{"formula": "La2FePd3As4", "sg": "P-4m2", "xc": "r²SCAN", "La-5d N(E_F) per eV per La atom": 0.60, "La-4f N(E_F) per eV per La atom": 0.11, "Fe-3d N(E_F) per eV per Fe atom": 1.65, "Pd-4d N(E_F) per eV per Pd atom": 0.17, "As-4s N(E_F) per eV per As atom": 0.024, "As-4p N(E_F) per eV per As atom": 0.22}
{"formula": "NbCrRuZn", "sg": "F-43m", "xc": "r²SCAN", "Nb-4d N(E_F) per eV per Nb atom": 0.067, "Cr-3d N(E_F) per eV per Cr atom": 0.077, "Ru-4d N(E_F) per eV per Ru atom": 0.026, "Zn-3d N(E_F) per eV per Zn atom": 0.002}
{"formula": "Sc2MgRh", "sg": "Fm-3m", "xc": "r²SCAN", "Sc-3d N(E_F) per eV per Sc atom": 0.83, "Rh-4d N(E_F) per eV per Rh atom": 0.34}
{"formula": "ScPd2Ga2", "sg": "Pmmn", "xc": "r²SCAN", "Sc-3d N(E_F) per eV per Sc atom": 0.92, "Pd-4d N(E_F) per eV per Pd atom": 0.25, "Ga-4s N(E_F) per eV per Ga atom": 0.057, "Ga-4p N(E_F) per eV per Ga atom": 0.41}
{"formula": "CaCuAgIn", "sg": "F-43m", "xc": "r²SCAN", "Ca-3d N(E_F) per eV per Ca atom": 0.48, "Cu-3d N(E_F) per eV per Cu atom": 0.10, "Ag-4d N(E_F) per eV per Ag atom": 0.056, "In-5s N(E_F) per eV per In atom": 0.036, "In-5p N(E_F) per eV per In atom": 0.72}
{"formula": "LaIr2In5", "sg": "Immm", "xc": "r²SCAN", "La-5d N(E_F) per eV per La atom": 0.41, "La-4f N(E_F) per eV per La atom": 0.12, "Ir-5d N(E_F) per eV per Ir atom": 0.51, "In-5s N(E_F) per eV per In atom": 0.040, "In-5p N(E_F) per eV per In atom": 0.32}
{"formula": "Nb12IrSn3", "sg": "Pmmm", "xc": "r²SCAN", "Nb-4d N(E_F) per eV per Nb atom": 0.93, "Ir-5d N(E_F) per eV per Ir atom": 0.41, "Sn-5s N(E_F) per eV per Sn atom": 0.019, "Sn-5p N(E_F) per eV per Sn atom": 0.17}
{"formula": "Pd6Pt3Al", "sg": "P21/m", "xc": "r²SCAN", "Pd-4d N(E_F) per eV per Pd atom": 0.91, "Pt-5d N(E_F) per eV per Pt atom": 1.47, "Al-3p N(E_F) per eV per Al atom": 0.17}
{"formula": "BaCu4Se4", "sg": "I4/m", "xc": "r²SCAN", "Ba-5d N(E_F) per eV per Ba atom": 0.15, "Cu-3d N(E_F) per eV per Cu atom": 0.61, "Se-4p N(E_F) per eV per Se atom": 1.10}
{"formula": "YZr", "sg": "Cmcm", "xc": "r²SCAN", "Y-4d N(E_F) per eV per Y atom": 0.78, "Zr-4d N(E_F) per eV per Zr atom": 0.98}
{"formula": "LaHfIr2Al", "sg": "I-4m2", "xc": "r²SCAN", "La-5d N(E_F) per eV per La atom": 0.73, "La-4f N(E_F) per eV per La atom": 0.091, "Hf-5d N(E_F) per eV per Hf atom": 0.64, "Ir-5d N(E_F) per eV per Ir atom": 0.35, "Al-3p N(E_F) per eV per Al atom": 0.56}
{"formula": "TaV5W4", "sg": "P4/mmm", "xc": "r²SCAN", "Ta-5d N(E_F) per eV per Ta atom": 0.86, "V-3d N(E_F) per eV per V atom": 1.06, "W-5d N(E_F) per eV per W atom": 0.63}
{"formula": "Ag2PbOsCl8", "sg": "P2/m", "xc": "r2SCAN+rVV10", "Ag-4d N(E_F) per eV per Ag atom": 0.083, "Pb-6s N(E_F) per eV per Pb atom": 0.031, "Pb-6p N(E_F) per eV per Pb atom": 0.029, "Os-5d N(E_F) per eV per Os atom": 1.68, "Cl-3p N(E_F) per eV per Cl atom": 0.11}
{"formula": "MgIrPtIn", "sg": "F-43m", "xc": "r²SCAN", "Ir-5d N(E_F) per eV per Ir atom": 0.74, "Pt-5d N(E_F) per eV per Pt atom": 0.48, "In-5s N(E_F) per eV per In atom": 0.035, "In-5p N(E_F) per eV per In atom": 0.30}
{"formula": "PtZn2In", "sg": "P63/mmc", "xc": "r²SCAN", "Pt-5d N(E_F) per eV per Pt atom": 0.14, "Zn-3d N(E_F) per eV per Zn atom": 0.007, "In-5s N(E_F) per eV per In atom": 0.055, "In-5p N(E_F) per eV per In atom": 0.39}
{"formula": "Mg3Pt4Cu", "sg": "P4/mmm", "xc": "r²SCAN", "Pt-5d N(E_F) per eV per Pt atom": 0.20, "Cu-3d N(E_F) per eV per Cu atom": 0.11}
{"formula": "PdSb3", "sg": "Im-3", "xc": "r2SCAN+rVV10", "Pd-4d N(E_F) per eV per Pd atom": 0.42, "Sb-5s N(E_F) per eV per Sb atom": 0.11, "Sb-5p N(E_F) per eV per Sb atom": 0.44}
{"formula": "MgCuGa", "sg": "P-62m", "xc": "r²SCAN", "Cu-3d N(E_F) per eV per Cu atom": 0.067, "Ga-4s N(E_F) per eV per Ga atom": 0.066, "Ga-4p N(E_F) per eV per Ga atom": 0.42}
{"formula": "La3PtGe2", "sg": "Pnma", "xc": "r²SCAN", "La-5d N(E_F) per eV per La atom": 0.42, "La-4f N(E_F) per eV per La atom": 0.045, "Pt-5d N(E_F) per eV per Pt atom": 0.089, "Ge-4s N(E_F) per eV per Ge atom": 0.008, "Ge-4p N(E_F) per eV per Ge atom": 0.18}
{"formula": "Y7Pd2S2", "sg": "Imm2", "xc": "r²SCAN", "Y-4d N(E_F) per eV per Y atom": 0.96, "Pd-4d N(E_F) per eV per Pd atom": 0.15, "S-3p N(E_F) per eV per S atom": 0.051}
{"formula": "Ru5Ga4Ge", "sg": "P4/mmm", "xc": "r²SCAN", "Ru-4d N(E_F) per eV per Ru atom": 1.36, "Ga-4s N(E_F) per eV per Ga atom": 0.014, "Ga-4p N(E_F) per eV per Ga atom": 0.12, "Ge-4s N(E_F) per eV per Ge atom": 0.044, "Ge-4p N(E_F) per eV per Ge atom": 0.11}
{"formula": "Ba2PdGe", "sg": "Amm2", "xc": "r²SCAN", "Ba-5d N(E_F) per eV per Ba atom": 0.39, "Pd-4d N(E_F) per eV per Pd atom": 0.17, "Ge-4s N(E_F) per eV per Ge atom": 0.006, "Ge-4p N(E_F) per eV per Ge atom": 0.44}
{"formula": "Sc6Ni5Sn", "sg": "Cmmm", "xc": "r²SCAN", "Sc-3d N(E_F) per eV per Sc atom": 0.57, "Ni-3d N(E_F) per eV per Ni atom": 0.56, "Sn-5s N(E_F) per eV per Sn atom": 0.030, "Sn-5p N(E_F) per eV per Sn atom": 0.45}
{"formula": "Sc3NbCo8", "sg": "R3m", "xc": "r²SCAN", "Sc-3d N(E_F) per eV per Sc atom": 0.45, "Nb-4d N(E_F) per eV per Nb atom": 1.08, "Co-3d N(E_F) per eV per Co atom": 0.90}